Q: What does PET-OMAD-S (machine-learned potential) give for orthorhombic Ba2GaPO6 (Pmm2, No. 25)?
A: The volume of the unit cell is 132.6 Å³, the number of atoms in the cell is 10 and the volume per atom is 13.26 Å³.

Q: What does r2SCAN+U give for NiGeRuO5 (P-1)?
A: The volume of the unit cell (Z = 2) is 163.4 Å³.